Simulation summary

| Compound | Space group | Theory | Result | observed |
|---|---|---|---|---|
| In3ZrF7 | P1 | r²SCAN+rVV10 and r²SCAN | frequency of the most intense Raman mode 53 cm^-1; percent of the area under the Raman spectrum due to the strongest band 30; scattering efficiency of the strongest Raman line 660 ×10⁻⁹ per cm per sr; Raman scattering efficiency dS/dΩ summed over all modes 2200 ×10⁻⁹ per cm per sr; average high-frequency dielectric constant ε_∞ 4.08 | - |
| 8H-silicon carbide | - | DFT (r2SCAN) | frequency of the most intense Raman mode 792 cm^-1; percent of the area under the Raman spectrum due to the strongest band 31; scattering efficiency of the strongest Raman line 45 ×10⁻⁹ per cm per sr; Raman scattering efficiency dS/dΩ summed over all modes 140 ×10⁻⁹ per cm per sr; average high-frequency dielectric constant ε_∞ 6.59 | SiC (phase not stated): electronic permittivity = 6.7 (approximate) |
| orthorhombic BaAg2HfSe4 | I222, orthorhombic | r²SCAN+rVV10 and r²SCAN | frequency of the most intense Raman mode 216 cm^-1; percent of the area under the Raman spectrum due to the strongest band 31; scattering efficiency of the strongest Raman line 2600 ×10⁻⁹ per cm per sr; Raman scattering efficiency dS/dΩ summed over all modes 8300 ×10⁻⁹ per cm per sr; average high-frequency dielectric constant ε_∞ 6.83 | - |
| monoclinic RbBe2F5 | C2, monoclinic | DFT (r2SCAN) | frequency of the most intense Raman mode 389 cm^-1; percent of the area under the Raman spectrum due to the strongest band 40; scattering efficiency of the strongest Raman line 5.3 ×10⁻⁹ per cm per sr; Raman scattering efficiency dS/dΩ summed over all modes 13 ×10⁻⁹ per cm per sr; average high-frequency dielectric constant ε_∞ 1.84 | - |
| tetragonal Na5Y4Si4O16F | I-4, tetragonal | DFT (r2SCAN) | frequency of the most intense Raman mode 856 cm^-1; percent of the area under the Raman spectrum due to the strongest band 25; scattering efficiency of the strongest Raman line 28 ×10⁻⁹ per cm per sr; Raman scattering efficiency dS/dΩ summed over all modes 110 ×10⁻⁹ per cm per sr; average high-frequency dielectric constant ε_∞ 2.96 | - |
| tetragonal TiGeO4 | I-4m2, tetragonal | DFT (r2SCAN) | frequency of the most intense Raman mode 195 cm^-1; percent of the area under the Raman spectrum due to the strongest band 27; scattering efficiency of the strongest Raman line 360 ×10⁻⁹ per cm per sr; Raman scattering efficiency dS/dΩ summed over all modes 1300 ×10⁻⁹ per cm per sr; average high-frequency dielectric constant ε_∞ 4.86 | - |
| cubic Laves phase CaPd2 | - | DFT (r2SCAN) | frequency of the most intense Raman mode 200 cm^-1 | - |